| Compound | Symmetry | Functional | Result |
|---|---|---|---|
| ZrMnFe | Amm2 | r2SCAN | unit cell volume 375.1 Å³; number of atoms in the cell 24 |
| NiIn$_2$GaO$_6$ | Amm2 | r²SCAN+U | unit cell volume (Z = 2) 227.6 Å³ |